Computed values

Q: What does r2SCAN meta-GGA give for Sc8C3O4N [R-3m]?
A: The unit-cell volume (hexagonal axes, 48 atoms) is 563.0 Å³.

Task: estimate the r2SCAN meta-GGA result for trigonal KO₂Tl [#164].
Answer: unit-cell volume (Z = 1) 64.07 Å³ and volume per atom 16.02 Å³

Task: estimate the r2SCAN meta-GGA result for Ga2NP [P3m1].
Answer: unit-cell volume (Z = 1) 62.41 Å³

Task: estimate the DFT (PBEsol) result for Ba2Sn3O8 [C2/m].
Answer: unit-cell volume 418.1 Å³ and number of formula units Z 2

Task: estimate the SevenNet-l3i5+D3(BJ) (machine-learned potential) result for triclinic PdPtS₈Sn₂ [#2].
Answer: unit-cell volume (Z = 1) 242.9 Å³ and volume per atom 20.24 Å³

Q: What does DFT (PBEsol) give for monoclinic Ba₂SnTe₅ [#8]?
A: The unit-cell volume is 588.6 Å³, the number of formula units Z is 2 and the volume per atom is 36.79 Å³.

Q: What does r2SCAN meta-GGA give for hexagonal Al₅B₄HfMg₂ [#187]?
A: The unit-cell volume (Z = 1) is 166.3 Å³.

Task: estimate the r2SCAN+rVV10 result for orthorhombic Al₄As₂O₉ [#55].
Answer: unit-cell volume (30 atoms) 334.5 Å³ and volume per atom 11.15 Å³